DFT results

Crystal; Symmetry; Theory; Remark; Net moment per formula unit [μB]
tetragonal In3Fe2Mn; P4/mmm; r2SCAN; another spin order may be lower; 9.02
MgGe; P4/mmm; r2SCAN; -; 0.00
rhombohedral IrCo3TaTi; R3m; PBEsol; another spin order may be lower; 0.88
TaCo2Au; P4/mmm; r2SCAN; -; 0.00
orthorhombic Co2Rb5O7; Fmm2; r2SCAN+U; -; 1.00
tetragonal MnLaSiN; P4/nmm; LDA; other calculations of this phase find no net moment; 1.13
tetragonal Al5Cu2Zr; I4/mmm; r2SCAN; -; 0.00
tetragonal Al2Y2Ca; P4/mbm; r2SCAN; -; 1.14
HfCo2Sn; P42/mmc; PBEsol; "doubtful; another spin order may be lower"; 1.19
K2CaZrO4; C2/m; r2SCAN; -; 0.00
monoclinic In2SiF6; C2/m; r2SCAN; -; 0.00
monoclinic IrNi3Sb8; P2/m; r2SCAN; -; 0.00
orthorhombic ZrGe; Pnma; r2SCAN; -; 0.00
La2Sn2O5; P2/c; r2SCAN+rVV10; -; 0.00
trigonal Ti3TeS5; P3m1; r2SCAN; -; 0.00
MnGaGe; P4/nmm; HISS; other calculations of this phase find no net moment; 4.06
trigonal CuCo; P-3m1; LDA; other calculations of this phase find no net moment; 1.49
tetragonal ULiAsO; P4/nmm; r2SCAN; -; 2.0
tetragonal CoBa2HgO4; P4/mmm; PBEsol; another spin order may be lower; 1.79
rhombohedral AlCo3Sc2; R-3m; r2SCAN+rVV10; the magnetic order is undecided; 0.00
Sr2MnTeO6; C2/m; PBE; other calculations of this phase find no net moment; 5.0
tetragonal MnTiCa2O6; P4/mmm; PW91; not the ground state; 2.98
rhombohedral SnCuSc; R3m; r2SCAN; -; 0.00
tetragonal Fe4ZrSi2; P4_2/mnm; HSE06; other calculations of this phase find no net moment; 10.77